{"compound": "Ta-Cr-Al compound TaCrAl", "space_group": "#38", "method": "r²SCAN", "calculated electronic band gap [eV]": 0.0}
{"compound": "Sb5O6(PO4)", "space_group": "P212121", "method": "r²SCAN", "calculated electronic band gap [eV]": 3.7}
{"compound": "Na2SrI2Br2", "space_group": "#12", "method": "HSE06", "calculated electronic band gap [eV]": 4.3}
{"compound": "Sc2AuGa3", "space_group": "P3m1", "system": "+5.4% shear strain between [0001] and [11-20]", "method": "HSE06", "calculated electronic band gap [eV]": 0.0}
{"compound": "In2AlGa5P6Bi2", "space_group": "Pm", "method": "PBEsol+D3(BJ)", "calculated electronic band gap [eV]": 0.0}
{"compound": "lanthanum niobium oxide (LaNb3O9)", "space_group": "#11", "expt.": "LaNb3O9 (perovskite): band gap 3.22 eV", "method": "GW (G0W0@r2SCAN)", "calculated electronic band gap [eV]": 4.1}
{"compound": "Sn2SeS", "space_group": "#31", "method": "r2SCAN+rVV10", "calculated electronic band gap [eV]": 0.9}
{"compound": "Na2BaNpBr8", "space_group": "P2/m", "method": "r2SCAN+rVV10", "calculated electronic band gap [eV]": 1.1}
{"compound": "Cu2(OH)3Cl (copper oxychloride)", "space_group": "#11", "method": "HSE06", "calculated electronic band gap [eV]": 3.5}
{"compound": "lead europium fluoride (PbEuF7)", "space_group": "#4", "method": "HSE06", "calculated electronic band gap [eV]": 5.0}
{"compound": "C15H14O4", "space_group": "#2", "method": "HSE06", "calculated electronic band gap [eV]": 4.0}
{"compound": "Sc0.375La0.625VO4", "space_group": "#141", "system": "random solid solution", "method": "HSE06", "calculated electronic band gap [eV]": 4.3}
{"compound": "scandium niobium tin carbide (Sc4Nb2Sn3C3)", "space_group": "#15", "method": "r²SCAN", "calculated electronic band gap [eV]": 0.0}
{"compound": "sodium indium gallium hydride (Na2InGaH4)", "space_group": "#38", "system": "uniaxially strained by +2.4% along [001]", "method": "QSGW", "calculated electronic band gap [eV]": 2.3}
{"compound": "CsSrSbCl6", "space_group": "P312", "method": "HSE06", "calculated electronic band gap [eV]": 4.4}
{"compound": "Ag2SiP2", "space_group": "I-42d", "method": "HSE06", "calculated electronic band gap [eV]": 0.6}